Computed values

With r²SCAN+D3(BJ)-ATM, we obtain for the (11-20) surface of rhombohedral strontium monouranate (thickness t = 7.8 Å) a CBM depth below vacuum of 2.81 eV.
Calculations on PuTh2K2Te6 in C2/m, monoclinic with r²SCAN+rVV10 yield a magnitude of the Th quadrupole coupling constant of 131 MHz and a max. NQR freq. (Th) of 39.0 MHz.
Calculations on WCu3O6 in Pa-3, cubic with r²SCAN shifted to the HSE06 gap yield a direct absorption edge (α = 10 μm⁻¹) of 3.56 eV, a coefficient of direct absorption for 589 nm light of 0.00 per μm and a theoretical maximum power conversion efficiency of a 0.5 μm thick solar cell from direct absorption of 1.2 %.
With r2SCAN meta-GGA, we obtain for La2NiPtC in P4/mmm a R at λ = 450 nm of 43 %, a R at λ = 550 nm of 48 %, a R at λ = 633 nm of 48 % and a R at λ = 650 nm of 48 %.
With r2SCAN meta-GGA, we obtain for the (321) surface of FeCo7 in Im-3m a γ_surf of 2.72 J/m².
With r²SCAN+SOC, we obtain for GeSiSe3 in C2/m, monoclinic (remark: The undoped crystal's own electrons and holes change the coefficient by 10 μV/K or more up to 10¹⁸ per cm³ at 900 K, and the second set's often at heavier doping and lower temperature too. Those values hang on the gap, and on giving electrons and holes the same relaxation time. r2SCAN usually makes a gap too narrow. HSE06 gives these bands a gap of 1.55 eV) a σ/τ (undoped, best-conducting axis, 600 K) of 0.00052 ×10¹⁸ per Ω m s, a σ/τ (undoped, best-conducting axis, 900 K) of 0.029 ×10¹⁸ per Ω m s, an undoped conductivity-to-relaxation-time ratio in the second most conductive principal direction at 600 K of 0.00012 ×10¹⁸ per Ω m s, an undoped conductivity-to-relaxation-time ratio in the second most conductive principal direction at 900 K of 0.0061 ×10¹⁸ per Ω m s, an intrinsic conductivity per relaxation time σ/τ at 600 K along the least conductive axis of 1.9e-05 ×10¹⁸ per Ω m s and an intrinsic conductivity per relaxation time σ/τ at 900 K along the least conductive axis of 0.0011 ×10¹⁸ per Ω m s.
With r²SCAN with HSE06 band edges, we obtain for substitutional nitrogen on the sulfur site in AuKS5 in Ibam, orthorhombic (Wyckoff position 8j (0.07, 0.16, 0)) a zero-phonon line for hole capture in charge state -1 of 1.58 eV, a relaxation energy for hole capture in charge state -1 of 0.65 eV, a mean phonon energy E_ph for capture of a hole by the -1 charge state of 39 meV, a ΔE_b (classical, nonradiative hole capture, q = -1) of 0.33 eV, a peak photon energy emitted if hole capture by the -1 charge state is radiative of 0.93 eV and an emission FWHM at 300 K for hole capture in charge state -1 of 0.47 eV.
Calculations on AgPt3Ru2 in P4/mmm, tetragonal with MS2 yield a D(E) averaged from about 0.2 eV below to about 0.2 eV above E_F of 1.172 states/eV per atom.
Calculations on In3Zn5Ba2 in P-4m2, tetragonal with r2SCAN meta-GGA yield an ω_p of 4.21 eV, a root-mean-square Fermi velocity of 6.05 ×10⁵ m/s, a λ × ρ_0 of 18.9 ×10⁻¹⁶ Ω m², a plasma frequency along the direction where it is lowest of 3.55 eV, a largest intraband plasma frequency of 4.51 eV and a ρλ product along the best axis of 16.0 ×10⁻¹⁶ Ω m².
Calculations on AlPtNaO4 in Imma, orthorhombic with r²SCAN+rVV10 yield a mean atomic volume of 10.6 Å³ per atom.
Calculations on HgCdO2 in C2/m (at 300 K) with r2SCAN meta-GGA yield an ω at 50% κ_ph accumulation of 40 cm^-1 and an ω at 90% κ_ph accumulation of 111 cm^-1.
Calculations on GaIn3IrCa in Pmma, orthorhombic with r2SCAN meta-GGA yield an unscreened Drude plasma energy of 3.42 eV, a minimum unscreened plasma energy over polarizations of 2.63 eV, a lowest plasmon frequency of 12.95 eV, an opaque-surface solar absorptance α_sol of 43 %, a luminous transmittance T_lum for a 10 nm thin film of 16 % and a spectral extent of optical hyperbolicity of 0.00 eV.
With r²SCAN+U, we obtain for eskolaite (chromium sesquioxide) a specific heat at constant volume at 298 K of 0.576 J/g·K.
With DFT (PBEsol), we obtain for Au2Sr4N in I4/mmm, tetragonal (remark: without LO-TO splitting) a highest optical phonon frequency at Γ of 299 cm^-1.
Calculations on substitutional fluorine on the oxygen site in tetragonal MoZnSr2O6 (8h site at (0.22, 0.3, 0)) with r²SCAN with HSE06 band edges (remark: further charges may be stable) yield an emission FWHM at 300 K for hole capture in charge state 0 of 0.61 eV.
With r2SCAN meta-GGA, we obtain for AlBP2 in R3m, rhombohedral (pressure: 2 GPa) (remark: without LO-TO splitting) a highest optical phonon frequency at Γ of 722 cm^-1.